Q: What does DFT (r2SCAN) give for Nb6MoIr [#38]?
A: The reflectance (450 nm) is 59 %, the reflectance (550 nm) is 64 %, the reflectance (633 nm) is 66 % and the reflectance (650 nm) is 67 %.

Task: estimate the DFT (r2SCAN) result for Ba6PdAg3 [#14].
Answer: electrons per atom (filled shells, Ba 5p) 6.0, band centre from the Fermi level (filled shells, Ba 5p) -14.47 eV, electrons per atom (filled shells, Pd 4d) 9.7, band centre from the Fermi level (filled shells, Pd 4d) -3.05 eV, electrons per atom (filled shells, Ag 4d) 9.9 and band centre from the Fermi level (filled shells, Ag 4d) -4.91 eV

Task: estimate the DFT (r2SCAN) result for PtCuZn4 [#12].
Answer: interband ε2 (3 eV) 11 and interband ε2 (5 eV) 7.3

Task: estimate the r2SCAN+rVV10 result for a film of hexagonal Mg (0001) on hexagonal Ta3AlC2 (0001).
Answer: work of separation 3.41 J/m², shortest distance across 3.02 Å and contact potential -1.21 eV

Task: estimate the r2SCAN+rVV10 result for Cs2Mg3Br8 [#12].
Answer: calculated band gap 4.36 eV

Task: estimate the DFT (r2SCAN) result for Pb2YSbO6 [#225] (on the lattice of Ba2YSbO6).
Answer: mean electron mass 0.33 electron masses

Q: What does HSE06 + spin-orbit coupling give for Ba2Ca2As2O [#139]?
A: The undoped carriers of each sign (600 K) is 1.5e+15 per cm³ and the undoped carriers of each sign (900 K) is 7.6e+16 per cm³.

Q: What does HSE06 + spin-orbit coupling give for holes in CdSnGeAsP [P1]?
A: The highest power factor over relaxation time (with a coefficient of at least 100 microvolt per K, 300 K) is 3.6 ×10¹⁰ W/(m K² s), the highest power factor over relaxation time (with a coefficient of at least 100 microvolt per K, 600 K) is 18 ×10¹⁰ W/(m K² s) and the highest power factor over relaxation time (with a coefficient of at least 100 microvolt per K, 900 K) is 42 ×10¹⁰ W/(m K² s).

Task: estimate the DFT (r2SCAN) result for GdY7O12 [#24].
Answer: mean phonon frequency (Gd) 147 cm-1, mean phonon frequency (Y) 198 cm-1 and mean phonon frequency (O) 399 cm-1

Task: estimate the DFT (r2SCAN) result for CuCoO3 [#148].
Answer: mean spins with what they induce (Cu) 1.73 μB

Task: estimate the r2SCAN+rVV10 with HSE06 band edges result for hexagonal Hf (10-11)/monoclinic As2Se3 (010) (remark: this method failed a lab check: a barrier's change between two metals on one substrate).
Answer: electron barrier 1.22 eV and hole barrier 0.75 eV

Task: estimate the r2SCAN+rVV10 result for KCdAuS2 [#13].
Answer: volume 25.3 Å³ per atom

Task: estimate the DFT (r2SCAN) result for TiNi9Ge2 [#123].
Answer: resistivity times mean free path along worst axis 27.7 ×10⁻¹⁶ Ω m²

Q: What does hybrid DFT (HSE06) give for C18H12O6Si [#2]?
A: The calculated least direct gap is 3.99 eV and the calculated band gap with spin-orbit coupling is 3.99 eV.

Q: What does perturbation theory (r2SCAN) give for Y4NiRh3BiTe3 [#160] (temperature: 600, bands: hse06, carriers: holes, doping: 19)?
A: The electronic permittivity, as AMSET was given it is 16.6.

Task: estimate the PBE0 result for a calcium-on-aluminum substitution paired with a carbon-on-nitrogen substitution (CaAl–CN) in AlN (aluminium nitride) (remark: C_N–Ca_Al(+4) may not be converged).
Answer: transition level above valence band (+4/0) 1.35 eV